DFT results

r²SCAN predicts that Cs₉Tl₄O₃ [I23] has a ΔE_hull of 12 meV/atom, an atomization energy per atom of 2.15 eV per atom, a DOS(EF) of 0.36 per eV per atom, a band-structure Sommerfeld coefficient γ_band of 13.4 mJ/(mol K²), a calculated density of 5.54 g cm⁻³ and a DFT+SOC formation energy of -0.753 eV per atom.

r²SCAN gives Sc₂Au₄Al₃ [Cmce] a ΔE_hull of 46 meV/atom, an atomization energy per atom of 4.29 eV per atom, a DOS(EF) of 0.36 per eV per atom, a band-structure Sommerfeld coefficient γ_band of 7.74 mJ/(mol K²), a calculated density of 9.90 g cm⁻³ and a DFT+SOC formation energy of -0.715 eV per atom.

r2SCAN+rVV10 predicts that CeScSb [I4/mmm] has a ΔE_hull of 0.0 meV/atom, an atomization energy per atom of 4.75 eV per atom, a DOS(EF) of 0.66 per eV per atom, a band-structure Sommerfeld coefficient γ_band of 4.68 mJ/(mol K²) and a calculated density of 6.09 g cm⁻³.

r²SCAN gives Sc₂Rh₄GaGe [P4/mmm] a ΔE_hull of 24 meV/atom, an atomization energy per atom of 5.53 eV per atom, a DOS(EF) of 0.56 per eV per atom, a band-structure Sommerfeld coefficient γ_band of 10.64 mJ/(mol K²) and a calculated density of 9.02 g cm⁻³.

r²SCAN gives NbFeSi [Pnma] a ΔE_hull of 0.0 meV/atom, an atomization energy per atom of 5.82 eV per atom, a DOS(EF) of 0.59 per eV per atom, a band-structure Sommerfeld coefficient γ_band of 4.17 mJ/(mol K²) and a calculated density of 7.06 g cm⁻³.

r²SCAN gives TiTa₂Nb₆ [C2/m] a ΔE_hull of 14 meV/atom, an atomization energy per atom of 6.57 eV per atom, a DOS(EF) of 1.37 per eV per atom, a band-structure Sommerfeld coefficient γ_band of 28.98 mJ/(mol K²), a calculated density of 9.96 g cm⁻³ and a DFT+SOC formation energy of 0.009 eV per atom.

r²SCAN predicts that Ca₂MgPd₅Zn₂ [P4/mbm] has a ΔE_hull of 58 meV/atom, an atomization energy per atom of 3.58 eV per atom, a DOS(EF) of 0.41 per eV per atom, a band-structure Sommerfeld coefficient γ_band of 9.6 mJ/(mol K²) and a calculated density of 7.23 g cm⁻³.

r2SCAN+rVV10 predicts that Sr8As5S [I-4] has a ΔE_hull of 22 meV/atom, an atomization energy per atom of 3.93 eV per atom, a DOS(EF) of 0.56 per eV per atom, a band-structure Sommerfeld coefficient γ_band of 18.5 mJ/(mol K²) and a calculated density of 4.49 g cm⁻³.

r²SCAN predicts that Mg₂RhAu₆ [C2/m] has a ΔE_hull of 41 meV/atom, an atomization energy per atom of 3.59 eV per atom, a DOS(EF) of 0.35 per eV per atom, a band-structure Sommerfeld coefficient γ_band of 7.29 mJ/(mol K²), a calculated density of 14.57 g cm⁻³ and a DFT+SOC formation energy of -0.332 eV per atom.

r²SCAN gives SrPdZn₂Sn [Imm2] a ΔE_hull of 134 meV/atom, an atomization energy per atom of 2.90 eV per atom, a DOS(EF) of 0.37 per eV per atom, a band-structure Sommerfeld coefficient γ_band of 4.30 mJ/(mol K²), a calculated density of 6.70 g cm⁻³ and a DFT+SOC formation energy of -0.474 eV per atom.

r²SCAN gives Sr₂MgAu₃Al₄ [P-4m2] a ΔE_hull of 47 meV/atom, an atomization energy per atom of 3.56 eV per atom, a DOS(EF) of 0.45 per eV per atom, a band-structure Sommerfeld coefficient γ_band of 10.5 mJ/(mol K²), a calculated density of 6.85 g cm⁻³ and a DFT+SOC formation energy of -0.596 eV per atom.

r²SCAN gives Mg₈In₂Ga₃ [Cmmm] a ΔE_hull of 81 meV/atom, an atomization energy per atom of 2.15 eV per atom, a DOS(EF) of 0.39 per eV per atom, a band-structure Sommerfeld coefficient γ_band of 11.8 mJ/(mol K²) and a calculated density of 3.52 g cm⁻³.